Computed values

NaScS2 [P-3m1] / PBEsol / mean electron effective mass 0.88 m_e
TiNiAu2 [Pmmn] / r2SCAN / volume 15.1 Å³/atom
CdAl4P4Te [R3m], at the lattice parameters of CdAl4P4Se / PBEsol (remark: doubtful: the gap is so narrow that the bands may be crossed or inverted) / calculated band gap 0.03 eV
NdRhSn [P-62m] / r2SCAN / nearest neighbours (Rh–Sn) 2.79 Å / nearest neighbours (Nd–Rh) 3.06 Å
OsSb2 [Pnnm] / r2SCAN + SOC / valence spin splitting 0.00 meV / valence spin splitting coefficient α 0.00 eV Å / conduction spin splitting 0.00 meV / conduction spin splitting coefficient α 0.00 eV Å
NH4Cl [P63mc] / r2SCAN+rVV10 / hole mass (in the ab plane) 35 m_e
TaRuPdPt [Pmmm] / r2SCAN / resistivity times mean free path along worst axis 17.5 ×10⁻¹⁶ Ω m²
Y3O [P6322] / PBEsol / volume 22.4 Å³/atom